Calculated properties

We ran DFT (r2SCAN) on Ba2Au7Sn (#115) and found that its nearest-neighbour spacing d(Au–Au) is 2.69 Å, its Au–Sn nearest-neighbor distance is 2.81 Å and its Ba–Au nearest-neighbor distance is 3.43 Å.
We ran DFT (r2SCAN) on LaPtInGa2 (#129) and found that its reflectance at a wavelength of 450 nm is 56 %, its reflectance at a wavelength of 550 nm is 60 %, its reflectance at a wavelength of 633 nm is 61 % and its reflectance at a wavelength of 650 nm is 61 %.
When W4Se5S3 (#8) is calculated with rev-vdW-DF2, the reciprocal of the direction-averaged inverse hole effective mass is 0.839 m₀.
When YMgZn (P-62m) is calculated with DFT (r2SCAN), the λ_ep is 0.46, the proportion of the total e-ph coupling strength λ carried by the three lowest-lying branches is 28 %, the superconducting transition temperature is 0.59 K, the superconducting Tc from anisotropic theory is 0.65 K, the T_c^McMillan is 0.69 K and the Allen-Dynes superconducting critical temperature is 0.70 K.
When AgPtF6 (#2) (at 300 K) is calculated with DFT (r2SCAN), the 50% thermal conductivity accumulation frequency is 38 cm-1 and the 90% thermal conductivity accumulation frequency is 94 cm-1.
We ran hybrid DFT (HSE06) on Si substituting for Sn in SrSnO3 (R-3c) (1 in 8) (remark: doubtful: it includes the strain energy of another functional's geometry) and found that its ΔE_sub is -2.24 eV.
When FeSn3 (#142) is calculated with DFT (r2SCAN), the relative change in magnetic moment per unit volumetric strain, (dM/M)/(dV/V) is 1.04 and the bulk modulus is 59.8 GPa.
We ran optB88-vdW on HfNF (R-3m) and found that its reciprocal of the direction-averaged inverse hole effective mass is 1.366 m₀.
We ran r²SCAN+rVV10 on a (0001) slab of ZnSnBiSb (#160) and found that its E_surf is 0.39 J m⁻².
We ran rVV10 on Ti2PtTe6 (#12) (at 6 GPa) and found that its average volume per atom is 25.4 Å^3/atom.
When Ti3Mn2Rh (#123) is calculated with DFT (r2SCAN), the modulus of elasticity in shear is 67.5 GPa, the E-modulus is 178 GPa, the Poisson's coefficient ν is 0.32, the D_calc is 7.22 g/cm³, the bulk modulus is 162 GPa and the universal anisotropy index A^U is 0.93.
When CaY2Te4 (Imma) is calculated with r²SCAN+rVV10 shifted to the HSE06 gap, the calculated energy difference ΔE (absorption onset minus band gap) is 1.20 eV, the energy at which direct absorption first reaches 10 per micrometre is 2.61 eV, the 589 nm absorption coefficient due to k-conserving transitions is 0.41 per μm and the ideal solar conversion efficiency of a 0.5 micron thick PV cell without phonon-assisted absorption is 11.3 %.